First-principles data

formula & symmetry & method & result \\
\hline
HfZrCN & R3m & r2SCAN & unscreened plasma energy of the conduction electrons 6.68 eV; minimum principal-axis bare plasma energy ħω_p,min 6.45 eV; first (lowest) plasmon energy 17.00 eV; Q$_{LSP}$ (−ε′/ε″) at 633 nm 0.67; absorptance averaged over the solar spectrum in the opaque limit 40 %; visible light transmission (VLT) through a 10 nm film 70 % \\
Ca$_3$LaZn$_8$ & P3m1 & r2SCAN & unscreened plasma energy of the conduction electrons 3.67 eV; minimum principal-axis bare plasma energy ħω_p,min 2.67 eV; first (lowest) plasmon energy 11.46 eV; Q$_{LSP}$ (−ε′/ε″) at 633 nm 0.68; absorptance averaged over the solar spectrum in the opaque limit 32 %; visible light transmission (VLT) through a 10 nm film 23 % \\
ScZr$_3$O & Pm-3m & r2SCAN & unscreened plasma energy of the conduction electrons 4.16 eV; first (lowest) plasmon energy 8.77 eV; absorptance averaged over the solar spectrum in the opaque limit 41 %; visible light transmission (VLT) through a 10 nm film 16 %; mean imaginary dielectric constant ε₂ due to interband transitions at wavelengths of 800 to 2500 nm 31 \\
ordered CaGe$_{0.5}$Si$_{0.5}$ & Amm2 & r2SCAN & unscreened plasma energy of the conduction electrons 2.74 eV; minimum principal-axis bare plasma energy ħω_p,min 1.97 eV; first (lowest) plasmon energy 13.10 eV; absorptance averaged over the solar spectrum in the opaque limit 63 %; visible light transmission (VLT) through a 10 nm film 32 %; spectral width of the hyperbolic regime 0.03 eV \\
SrPt$_2$ZnAl & I-4m2 & r2SCAN & unscreened plasma energy of the conduction electrons 5.65 eV; minimum principal-axis bare plasma energy ħω_p,min 5.48 eV; first (lowest) plasmon energy 12.79 eV; Q$_{LSP}$ (−ε′/ε″) at 633 nm 0.58; absorptance averaged over the solar spectrum in the opaque limit 35 %; visible light transmission (VLT) through a 10 nm film 36 % \\
Cr$_3$Ni & Pm-3n & r2SCAN & unscreened plasma energy of the conduction electrons 2.23 eV; first (lowest) plasmon energy 11.14 eV; absorptance averaged over the solar spectrum in the opaque limit 41 %; visible light transmission (VLT) through a 10 nm film 14 %; mean imaginary dielectric constant ε₂ due to interband transitions at wavelengths of 800 to 2500 nm 44 \\
Zr2Pt9Ge & P4/mmm & r2SCAN & unscreened plasma energy of the conduction electrons 1.72 eV; minimum principal-axis bare plasma energy ħω_p,min 1.43 eV; first (lowest) plasmon energy 13.11 eV; absorptance averaged over the solar spectrum in the opaque limit 42 %; visible light transmission (VLT) through a 10 nm film 13 %; spectral width of the hyperbolic regime 0.00 eV \\
TiV4Mo5 & P4/mmm & r2SCAN & unscreened plasma energy of the conduction electrons 6.81 eV; minimum principal-axis bare plasma energy ħω_p,min 5.90 eV; first (lowest) plasmon energy 11.21 eV; Q$_{LSP}$ (−ε′/ε″) at 633 nm 0.04; absorptance averaged over the solar spectrum in the opaque limit 33 %; visible light transmission (VLT) through a 10 nm film 15 % \\
CaCuZn & Imm2 & r2SCAN & unscreened plasma energy of the conduction electrons 4.91 eV; minimum principal-axis bare plasma energy ħω_p,min 4.18 eV; first (lowest) plasmon energy 11.47 eV; Q$_{LSP}$ (−ε′/ε″) at 633 nm 0.78; absorptance averaged over the solar spectrum in the opaque limit 29 %; visible light transmission (VLT) through a 10 nm film 30 % \\
Sc$_2$HfTe$_4$ & C2/m & r2SCAN+rVV10 & unscreened plasma energy of the conduction electrons 1.52 eV; minimum principal-axis bare plasma energy ħω_p,min 1.44 eV; first (lowest) plasmon energy 16.96 eV; absorptance averaged over the solar spectrum in the opaque limit 63 %; visible light transmission (VLT) through a 10 nm film 47 %; spectral width of the hyperbolic regime 0.00 eV \\
Ca$_2$ZnAl & P4/mmm & r2SCAN & unscreened plasma energy of the conduction electrons 4.57 eV; minimum principal-axis bare plasma energy ħω_p,min 3.82 eV; first (lowest) plasmon energy 11.63 eV; Q$_{LSP}$ (−ε′/ε″) at 633 nm 0.24; absorptance averaged over the solar spectrum in the opaque limit 34 %; visible light transmission (VLT) through a 10 nm film 31 % \\
CaZrIr & P4/nmm & r2SCAN & unscreened plasma energy of the conduction electrons 3.21 eV; minimum principal-axis bare plasma energy ħω_p,min 1.96 eV; first (lowest) plasmon energy 12.56 eV; Q$_{LSP}$ (−ε′/ε″) at 633 nm 0.10; absorptance averaged over the solar spectrum in the opaque limit 52 %; visible light transmission (VLT) through a 10 nm film 41 % \\
Sc$_2$HfInC & P4/mmm & r2SCAN & unscreened plasma energy of the conduction electrons 3.13 eV; minimum principal-axis bare plasma energy ħω_p,min 2.98 eV; first (lowest) plasmon energy 0.77 eV; interband absorption edge 1.05 eV; above-plasmon transparency window width 0.27 eV; absorptance averaged over the solar spectrum in the opaque limit 54 % \\
ordered Mg$_{2.5}$Zn$_{0.5}$Au$_2$ & P4/mmm & r2SCAN & unscreened plasma energy of the conduction electrons 8.07 eV; minimum principal-axis bare plasma energy ħω_p,min 7.72 eV; first (lowest) plasmon energy 8.42 eV; Q$_{LSP}$ (−ε′/ε″) at 633 nm 2.5; absorptance averaged over the solar spectrum in the opaque limit 13 %; visible light transmission (VLT) through a 10 nm film 23 % \\
PdAuBi$_2$ & P-3m1 & r2SCAN & unscreened plasma energy of the conduction electrons 6.29 eV; minimum principal-axis bare plasma energy ħω_p,min 5.29 eV; first (lowest) plasmon energy 12.12 eV; Q$_{LSP}$ (−ε′/ε″) at 633 nm 0.80; absorptance averaged over the solar spectrum in the opaque limit 28 %; visible light transmission (VLT) through a 10 nm film 24 % \\
Y$_4$Ir$_2$In$_5$ & P2/m & r2SCAN & unscreened plasma energy of the conduction electrons 3.96 eV; minimum principal-axis bare plasma energy ħω_p,min 3.12 eV; first (lowest) plasmon energy 12.93 eV; Q$_{LSP}$ (−ε′/ε″) at 633 nm 0.48; absorptance averaged over the solar spectrum in the opaque limit 36 %; visible light transmission (VLT) through a 10 nm film 32 % \\